IrP3O9 (space group P-1) | HSE06 | magnetic moment per formula unit 0.00 μB